trigonal LaTaSbO₆ [No. 149]
functional: SevenNet-l3i5 (machine-learned potential)
V/N: 15 Å3/atom

tetragonal Ni₅AuIn₂ [No. 139]
functional: BEEF-vdW
average DOS within approximately ±0.4 eV of the Fermi level: 1.034 states/eV per atom
spin polarisation near the Fermi level: -9.05 %
maximum site-projected spin moment: 0.122 Bohr magnetons

monoclinic Ca₆Se₃Te₂S [No. 12]
functional: r²SCAN
total (electronic + ionic) dielectric constant: 12

RbLiCdS2 [C2/m]
functional: r2SCAN+rVV10
ΔE_hull: 27 meV per atom
cohesive energy: 3.20 eV per atom
ρ_calc: 3.50 g/cm3

double perovskite Sr₂NiUO₆
functional: r2SCAN+U
elastic tensor component C44: 61.8 GPa
elastic tensor component C55: 54.5 GPa
elastic tensor component C66: 49.5 GPa
elastic tensor component C15: -1.6 GPa
elastic tensor component C25: 0.2 GPa
elastic tensor component C35: 2.5 GPa

tetragonal La₂OsPtP₂O₂ [No. 115]
functional: r²SCAN
formation energy per atom: -2.1 eV per atom

tetragonal CoIn₂Te₄ [No. 121]
functional: r2SCAN+rVV10
ΔE_hull: 43 meV per atom
cohesive energy: 3.20 eV per atom
ρ_calc: 5.72 g/cm3
E_form (SOC): -0.293 eV per atom

hexagonal Pd₅In [No. 189]
functional: r²SCAN
Pd 4d electron count per atom (filled states): 9.3
occupied Pd 4d band center relative to the Fermi level: -2.40 eV
In 5s electron count per atom (filled states): 1.1
occupied In 5s band center relative to the Fermi level: -6.32 eV
In 5p electron count per atom (filled states): 1.9
occupied In 5p band center relative to the Fermi level: -3.59 eV